r²SCAN run on YRu4Si2 (P4_2/mnm), partner: sapphire(0001) finished: work of adhesion on sapphire(0001) (r2SCAN) = 1.73 J m-2